First-principles data

HISS+SOC run on 211 MAX phase AlTa2C finished: volume of the conventional unit cell (Z = 2) = 112.8 Å³